ScN (P-6m2); OFR2; unit cell volume (2 atoms): 23.17 Å³
Ru3Ir (P-6m2); r2SCAN meta-GGA; unit cell volume: 54.67 Å³; number of atoms in the cell: 4; volume per atom: 13.67 Å³
SrZnPd2Ga (I-4m2); PET-OMAD-S (machine-learned potential); unit cell volume: 195.7 Å³; number of formula units Z: 2; volume per atom: 19.57 Å³
Na2HOBr (P2_1/m); DFT (PBEsol); unit cell volume (10 atoms): 165.0 Å³; volume per atom: 16.50 Å³
AlNO4 (I-4); DFT (PBEsol); volume of the conventional unit cell: 131.0 Å³; number of formula units Z: 2
t-Na3PS4; optB86b-vdW; cell volume V (Z = 2): 336.0 Å³
Pd2AuSn4 (C2/m); DFT (PBEsol); cell volume V (Z = 2): 302.0 Å³
BaLuAgSe3 (Cmcm); HSE06 hybrid DFT; unit-cell volume (24 atoms): 639.7 Å³
SrRhGaO6 (P312); r2SCAN meta-GGA; unit cell volume: 122.6 Å³; number of atoms in the cell: 9
Sn2ZrNbO6 (Pmm2); DFT (PBEsol); volume of the unit cell: 138.7 Å³; number of atoms in the cell: 10
K2Ti(BO3)2 (R-3m); r²SCAN+rVV10; cell volume (hexagonal axes): 382.8 Å³; number of formula units Z: 3
Rb5AgSe3 (Cmc21); r2SCAN meta-GGA; volume of the conventional unit cell: 1565 Å³; number of formula units Z: 4
NiGeIrO6 (P312); r²SCAN+U; conventional cell volume (9 atoms): 92.70 Å³
3C-SiC; MACE-MPA-0 (machine-learned potential); volume of the conventional unit cell (Z = 4): 84.40 Å³
ZnHgS2 (I-42d); DFT (PBEsol); unit cell volume: 352.0 Å³; number of atoms in the cell: 16
Zr5Si4O2S4 (I4mm); r2SCAN meta-GGA; conventional cell volume (Z = 2): 481.8 Å³